| crystal | space group | functional | remark | result |
|---|---|---|---|---|
| Sc2Hf2BiSb | I4mm | DFT-HSE06 | - | volume of the unit cell (Z = 2) 278.9 Å³ |
| ZrGeSi | Cmcm | DFT-r2SCAN | - | volume of the unit cell 210.2 Å³; number of atoms in the cell 12; volume per atom 17.52 Å³ |
| magnesium oxide (MgO) | - | optB88-vdW | - | volume of the unit cell (8 atoms) 77.23 Å³; volume per atom 9.653 Å³ |
| In2GaPSb2 | I-4m2 | revTPSS | - | volume of the unit cell 357.1 Å³; number of formula units Z 2; volume per atom 29.76 Å³ |
| LiInSb2 | Pca21 | r²SCAN+rVV10 | - | volume of the unit cell 453.4 Å³; number of atoms in the cell 16 |
| InAl2PAs2 | I-4m2 | PET-MAD-S 1.6 (machine-learned potential) | - | volume of the unit cell 285.3 Å³; number of formula units Z 2 |
| CoBe5 | F-43m | OFR2 | - | volume of the unit cell (Z = 4) 193.2 Å³ |
| Cu2GaAlS4 | C2 | DFT-HSE06 | - | volume of the unit cell 300.4 Å³; number of formula units Z 2 |
| LiRuNiGa | F-43m | DFT-HSE06 | - | volume of the unit cell 192.4 Å³; number of atoms in the cell 16; volume per atom 12.02 Å³ |
| Ru4Ir5 | I4/mmm | DFT-r2SCAN | - | volume of the unit cell (Z = 2) 250.0 Å³; volume per atom 13.89 Å³ |
| CdAlInO4 | Imma | DFT-r2SCAN | - | volume of the unit cell (Z = 4) 338.3 Å³ |
| Sn3GeO4 | Cm | DFT (LDA) | - | volume of the unit cell 256.1 Å³; number of atoms in the cell 16 |
| SrFeGe | P4/nmm | SevenNet-0 (machine-learned potential) | not the ground state | volume of the unit cell 160.4 Å³; number of atoms in the cell 6; volume per atom 26.73 Å³ |
| Sc3CuC | R-3c | r²SCAN+rVV10 | - | volume of the unit cell (hexagonal axes, Z = 6) 517.8 Å³; volume per atom 17.26 Å³ |
| GaTiN | P3m1 | DFT-r2SCAN | - | volume of the unit cell (6 atoms) 76.20 Å³ |
| NaGa2HfSiN5 | Pm | DFT-r2SCAN | - | volume of the unit cell (20 atoms) 232.0 Å³ |
| HfTi2SiO8 | Imm2 | MACE-MPA-0 (machine-learned potential) | - | volume of the unit cell 250.7 Å³; number of formula units Z 2 |
| TaWGe2Si2 | Cmmm | WC | - | volume of the unit cell (Z = 2) 176.8 Å³ |
| Cd2SeS | P-4m2 | SevenNet-0 (machine-learned potential) | - | volume of the unit cell 112.3 Å³; number of atoms in the cell 4; volume per atom 28.07 Å³ |
| ZrAuCuAl | F-43m | DFT-PBEsol | - | volume of the unit cell (Z = 4) 261.7 Å³ |
| CsPdCl3 | C2/m | DFT-PBEsol | - | volume of the unit cell 641.9 Å³; number of atoms in the cell 20 |
| cubic magnesium peroxide | - | DFT-r2SCAN | - | volume of the unit cell 112.4 Å³; number of formula units Z 4 |
| SrMgZnSb2 | P3m1 | DFT-r2SCAN | - | volume of the unit cell 143.7 Å³; number of atoms in the cell 5 |
| La3Au3Bi2SbH3 | R3 | DFT-PBEsol | - | volume of the unit cell (hexagonal axes, 36 atoms) 751.7 Å³ |